Calculated properties

Crystal	Space group	Case	Theory	Remark	Result
2D heterostructure PtTeSe/MoSTe	-	-	r²SCAN+rVV10 with HSE06 band edges	unreliable, as it has next to no gap	conduction band discontinuity ΔE<sub>c</sub> (positive if higher in PtTeSe) -1.03 eV
Dy(IO3)3	P21/c	-	r2SCAN	-	first-neighbor distance r(I–O) 1.80 Å; first-neighbor distance r(Dy–O) 2.30 Å
Y3SbO7	Cmcm	(001) surface, ending in 2 O over YSb and, on the other side, ending in Y2O3 over 2 O	r2SCAN	-	mean E<sub>surf</sub> 1.37 J/m^2; lowest empty surface level below the bottom of the conduction band 0.89 eV; tensile surface stress averaged over both faces and all in-plane directions 0.6 N/m
OsBeSi	I4mm, no. 107	-	LAK	-	reciprocal of the direction-averaged inverse hole effective mass 0.300 m0